Simulation summary

crystal & symmetry & method & result \\
\hline
CuFeO$_2$ & #9 & r²SCANh & cell volume 186.1 Å³; number of atoms in the cell 16; volume per atom 11.63 Å³ \\
ordered WS$_{1.5}$Te$_{0.5}$ & #10 & rev-vdW-DF2 & cell volume (12 atoms) 239.7 Å³ \\
CaZnAl & #129 & PBEsol & cell volume (Z = 2) 132.2 Å³ \\
AlGaPBi & #9 & r²SCAN+D3(BJ) & cell volume (16 atoms) 401.4 Å³ \\